Calculated properties

BaGa$_2$I$_6$ in R3, #146 | r2SCAN+rVV10 | bulk modulus 9 GPa